Computed values

Calculations on IrPS [P213] (at 300 K) with r²SCAN yield a frequency below which heat is carried (50%) of 91 cm-1 and a frequency below which heat is carried (90%) of 139 cm-1.